compound & symmetry & system & theory & remark & result \\
\hline
tetragonal Na2LiN3H6 & No. 84 & vacant Li site (Va_Li) & r²SCAN with HSE06 band edges & further charges may be stable & emission FWHM at 300 K for electron capture in charge state 0 0.71 eV \\
Sr3CaO4 & Cmmm & O vacancy, site 4i at 0 0.26 0 & r²SCAN with HSE06 band edges & further charges may be stable & emission FWHM at 300 K for electron capture in charge state +2 0.53 eV \\
gamma-Si3N4 & - & Cr substitutional on Si (Cr_Si), crystallographic site 8a located at 0.12, 0.12, 0.12 & r²SCAN with HSE06 band edges & - & free-to-bound emission linewidth at 300 K (hole capture in charge state -1) 0.63 eV \\
monoclinic NbAlBaO5 & No. 15 & K substitutional on Ba (K_Ba) & r²SCAN with HSE06 band edges & further charges may be stable & emission FWHM at 300 K for electron capture in charge state 0 0.74 eV \\
BaSiN2 & Cmce & interstitial N & r²SCAN with HSE06 band edges & - & emission FWHM at 300 K for electron capture in charge state 0 0.58 eV \\
ilmenite-type MgSnO3 & R-3 & N on O's site & r²SCAN with HSE06 band edges & - & free-to-bound emission linewidth at 300 K (hole capture in charge state -1) 0.64 eV \\
rutile TiO2 & P42/mnm & Ta on Ti's site & HSE06 hybrid DFT & further charges may be stable & free-to-bound emission linewidth at 300 K (hole capture in charge state 0) 0.61 eV \\
Ba2LaSbO6 & R-3 & O vacancy & r²SCAN with HSE06 band edges & further charges may be stable & emission FWHM at 300 K for electron capture in charge state +1 0.69 eV \\